Simulation summary

Calculations on Cu<sub>6</sub>MnCm<sub>4</sub>S<sub>10</sub> (space group P-1) with r²SCAN yield an E_above_hull of 12 meV atom⁻¹, a cohesive energy per atom of 4.69 eV atom⁻¹, a ρ of 7.50 g/cm3, a total magnetization of 0.00 μB per formula unit and a spin-orbit-corrected formation energy per atom of -1.281 eV atom⁻¹.
With r²SCAN+rVV10, we obtain for a tetragonal titanium aluminide (101)/WC-type molybdenum phosphide (10-11) junction a work of separation of 4.02 J m⁻², a shortest interatomic distance across the interface of 2.46 Å and a work function difference (TiAl minus MoP) of 0.06 eV.
Calculations on CrVW<sub>2</sub>O<sub>8</sub> (space group Cmmm) with r²SCAN+U yield a calculated band gap of 0.6 eV.
With r²SCAN+U, we obtain for V<sub>3</sub>O<sub>5</sub>F (space group P2<sub>1</sub>) a magnetization of 0.51 T and a spin polarisation P(E<sub>F</sub>) of 100 %.
With HSE, we obtain for LaPt2Cu2 (space group P4/mmm) a calculated band gap of 0.0 eV.
Calculations on Se on O's site in amorphous La2O3 with HSE (remark: this method failed its lab check; a learned potential made the glass; the carrier often lies away from the defect) yield a standard deviation of the (0/-1) charge transition level above the VBM across sites of 0.01 eV.
Calculations on YCo4B4 (space group P42/n) with r²SCAN yield a ⟨V<sub>Bader</sub>⟩(Y) of 13.5 Å³, a ⟨V<sub>Bader</sub>⟩(Co) of 10.6 Å³ and a ⟨V<sub>Bader</sub>⟩(B) of 8.6 Å³.
With revTPSS, we obtain for monoclinic copper(II) oxide (space group C2/c) an E<sub>form</sub> of -0.5 eV atom⁻¹. When it is measured, the formation enthalpy is -157.3 kJ/mol (monoclinic).
With DD-r²SCANH, we obtain for olivine magnesium orthosilicate a calculated band gap of 9.0 eV. In experiments on Mg2SiO4 (Pnma), the band gap is 8.7 eV (forsterite, 300 K, normal-incidence specular reflectance).
With r²SCAN, we obtain for Fr<sub>5</sub>CuO<sub>2</sub>Po (space group P4/mmm) (+0.5% [110] uniaxial strain) a lowest zone-centre optic mode frequency (negative when imaginary) of 26.23 cm⁻¹.
With r²SCAN, we obtain for FeCuAl<sub>2</sub> (space group P4/mmm) an electric field gradient V<sub>zz</sub> at Al of -1.36 ×10²¹ V/m², a η<sub>Q</sub>(Al) of 0.89, a modulus of the aluminum nuclear quadrupole coupling e²Qq/h of 4.82 MHz and a highest pure quadrupole resonance frequency of aluminum of 1.30 MHz.
With PBEsol + SOC, we obtain for NiPtSi<sub>2</sub> (space group P2<sub>1</sub>/m) a λ<sub>e</sub>-ph of 0.39, a partial λ of the lowest three phonon branches relative to λ<sub>tot</sub> of 21 %, a SC transition temperature (Tc) of 0.30 K, a superconducting critical temperature T<sub>c</sub> (anisotropic calculation) of 0.35 K, a McMillan T<sub>c</sub> of 0.36 K and an Allen–Dynes T<sub>c</sub> of 0.36 K.
Calculations on Ca<sub>2</sub>Ru<sub>3</sub>RhSi<sub>4</sub> (space group P-4m2) with r²SCAN yield a N_3d(E<sub>F</sub>) of Ca in states/(eV·Ca atom) of 0.40, a N_4d(E<sub>F</sub>) of Ru in states/(eV·Ru atom) of 0.60, a N_4d(E<sub>F</sub>) of Rh in states/(eV·Rh atom) of 0.26 and a N_3p(E<sub>F</sub>) of Si in states/(eV·Si atom) of 0.24.
With r²SCAN, we obtain for substitutional Si on the Ga site next to substitutional O on the N site (Si<sub>Ga</sub>–O<sub>N</sub>) in gallium(III) nitride a (+2/0) transition level above the valence band of 2.57 eV.
Calculations on RuAuBi<sub>2</sub>O<sub>6</sub> (space group R3) with GGA-PBEsol (remark: doubtful: the cell is unstable against strain in DFT) yield an elastic tensor component C<sub>11</sub> of 109.2 GPa, an elastic tensor component C<sub>12</sub> of 224.8 GPa, an elastic tensor component C<sub>13</sub> of 60.89 GPa, an elastic tensor component C<sub>33</sub> of 68.39 GPa and an elastic tensor component C<sub>44</sub> of 23.94 GPa.
Calculations on L21-TiNi<sub>2</sub>Al ((001) biaxial strain, ε = +1.6%) with MACE-MPA-0 (machine-learned potential) yield an average volume per atom of 13 A^3/atom.
With Boltzmann equation in PET-OMat, on a structure that the potential relaxed and DFT didn't, we obtain for Mg<sub>4</sub>NiO<sub>5</sub> (space group Immm) (temperature: 300) a relative coherence contribution to the lattice thermal conductivity at room temperature (BTE, machine-learned potential) of 3.56 %, a relative contribution of four-phonon processes to the scattering of heat-carrying modes at room temperature, from the Boltzmann transport equation with a machine-learned potential of 6.7 %, a phonon mean free path at 50% cumulative lattice thermal conductivity at room temperature (BTE, machine-learning potential) of 59.7 nm, a lattice thermal conductivity along the a axis at room temperature from the Boltzmann transport equation with a machine learning interatomic potential of 21.80 W m⁻¹ K⁻¹, a lattice thermal conductivity along the b axis at room temperature from the Boltzmann transport equation with a machine-learning potential of 29.43 W m⁻¹ K⁻¹ and a lattice thermal conductivity along [001] at room temperature obtained by solving the BTE with MLIP force constants of 20.06 W m⁻¹ K⁻¹.
Calculations on NpOI (space group P4/nmm) with r²SCAN+rVV10 yield a size of the spin moment per neptunium atom with spin-orbit interaction included of 3.20 μ_B.
Calculations on Sr2LaTaO6 (space group C2/m) (-3% biaxial strain in the (001) plane) with GGA-PBEsol yield a hole effective mass m<sub>h</sub>* harmonically averaged over directions of 2.674 m_0, an E<sub>strained</sub> − E<sub>unstrained</sub> of 15.10 meV atom⁻¹ and a mean in-plane stress σ<sub>∥</sub> (positive = tensile) of -5.310 GPa.
With RPBE, we obtain for marcasite-type FeSe2 (space group Pnnm) a magnetic moment per atom of 0.0 μB/atom.
Calculations on Fm-3m ZrN(100) on Pnma YF3(010) with r²SCAN+rVV10 with HSE06 band edges (remark: this method failed a lab check: a barrier's change between two metals on one substrate) yield an n-type barrier height of 1.88 eV and a p-type barrier height of 8.43 eV.
Calculations on C18H13Br3N2O (space group P-1) with r²SCAN+rVV10 yield an electron eff. mass (13° off the (100) normal) of 2.5 m_0 and an effective electron mass at 11° to the c direction of 12 m_0.
With r²SCAN, we obtain for La<sub>2</sub>YZnS<sub>5</sub> (space group Cmc2<sub>1</sub>) an average volume per atom of 23 A^3/atom.
Calculations on an orthorhombic BaAg<sub>2</sub>(011)/perovskite gadolinium orthogallate (001) junction with r²SCAN+rVV10 yield a shortest interatomic distance across the interface of 2.50 Å and an interfacial dipole energy of -0.94 eV.
With r²SCAN with HSE06 band edges, we obtain for Al on Mg's site in Mg2SnGeP4 (space group I-4) (site 2a at 0 0 0, in the growth that favours it most) (remark: further charges may be stable) a midgap formation energy of 0.34 eV.
Calculations on TiNb<sub>4</sub>Mo<sub>3</sub> (space group Pmmm) with r²SCAN yield an average volume per atom of 17 A^3/atom.
Calculations on RbNaMo3O10 (space group Pnma) with r²SCAN yield a single-crystal elastic constant C11 of 32.5 GPa, a single-crystal elastic constant C12 of 20.3 GPa, a single-crystal elastic constant C13 of 26.3 GPa, a single-crystal elastic constant C22 of 165 GPa, a single-crystal elastic constant C23 of 29.4 GPa and a single-crystal elastic constant C33 of 64.4 GPa.
With HSE06 + SOC, we obtain for electron transport in 6H-perovskite Ba<sub>3</sub>MgSb<sub>2</sub>O<sub>9</sub> a highest power factor normalised by the relaxation time at room temperature of 2.6 ×10¹⁰ W/(m K² s), a highest power factor normalised by the relaxation time at 600 K of 7.4 ×10¹⁰ W/(m K² s) and a highest power factor normalised by the relaxation time at 900 K of 12 ×10¹⁰ W/(m K² s).
With r²SCAN, we obtain for La<sub>2</sub>NiAs<sub>2</sub> (space group P6<sub>3</sub>/mmc) an ε<sub>2</sub> at 0.5 eV excluding the intraband (Drude) term of 1.8, an ε<sub>2</sub> at 0.75 eV excluding the intraband (Drude) term of 6.7, an ε<sub>2</sub> at 1 eV excluding the intraband (Drude) term of 17, an ε<sub>2</sub> at 1.25 eV excluding the intraband (Drude) term of 15, an ε<sub>2</sub> at 1.5 eV excluding the intraband (Drude) term of 11 and an ε<sub>2</sub> at 2 eV excluding the intraband (Drude) term of 18.
Calculations on Li2CdZnSb2 (space group R3m) with HSE yield a calculated band gap of 1.1 eV.
Calculations on BaAgSeF (space group P4/nmm) with r²SCAN yield a shear modulus of 24.1 GPa, a Young's modulus E of 62.8 GPa, a Poisson coefficient of 0.30, a ρ of 6.33 g/cm3, a hydrostatic bulk modulus of 52.1 GPa and a universal anisotropic index of 0.63.
With r²SCAN, we obtain for ZnAl<sub>2</sub>Se<sub>2</sub>S<sub>2</sub> (100) (space group C2) (top layer Se (out of SeS), then S (out of SeS) and ZnAl<sub>2</sub>, from the bulk band edges) a surface IP of 7.2 eV.